DFT results

Within r²SCAN+rVV10, aluminum telluride (Al2Te3) (Cc, No. 9) is found to have a formation enthalpy of -0.52 eV per atom. As measured, Al2Te3 (phase not stated) has a formation enthalpy of -78 kcal/mol (298 K, combustion microbomb calorimetry).
B6 La1 Ni12 (Cmc2_1, No. 36) was studied in LAK, where its formation enthalpy equals -0.29 eV per atom.
Within r²SCAN+rVV10, Cs3 P1 S7 Sn1 (P-1, No. 2) is found to have a formation enthalpy of -0.97 eV per atom.
Within r²SCAN, Al1 B3 Sc1 (Cmcm, No. 63) is found to have a formation enthalpy of -0.59 eV per atom.
P2 V3 (Pnma, No. 62) was studied in r²SCAN, where its formation enthalpy equals -0.89 eV per atom.
Within r²SCAN, Ca2 Cu1 Li1 O4 (P4/mmm, No. 123) is found to have a formation enthalpy of -2.26 eV per atom.
Within r²SCAN, In3 Ir2 Ni1 Y3 (P-62m, No. 189) is found to have a formation enthalpy of -0.74 eV per atom.
Within r²SCAN+rVV10, MgGa2TeSe3 (P1) is found to have a formation enthalpy of -0.83 eV per atom.
Rb3 Sm1 Te6 Tm2 (C2/m, No. 12) was studied in r²SCAN+rVV10, where its formation enthalpy equals -1.64 eV per atom.
In3 Li1 Sb2 Te2 (P-4m2, No. 115) was studied in GGA-PBEsol, where its formation enthalpy equals -0.32 eV per atom.
Within r²SCAN+rVV10, Au4 La1 Pb3 (P4/mmm, No. 123) (remark: doubtful: it includes the strain energy of another functional's geometry) is found to have a formation enthalpy of -0.27 eV per atom.
Ga9 Ir2 Mg3 (Immm, No. 71) was studied in r²SCAN, where its formation enthalpy equals -0.27 eV per atom.